First-principles data

compound & space group & theory & result \\
\hline
Al$_2$PAs & P3m1, No. 156 & GFN1-xTB (tight binding) & conventional cell volume 258.1 Å³; number of formula units Z 3 \\
LaCu$_2$As$_2$ & P$\bar{3}$m1, No. 164 & DFT (r2SCAN) & conventional cell volume 101.2 Å³; number of formula units Z 1; volume per atom 20.24 Å³ \\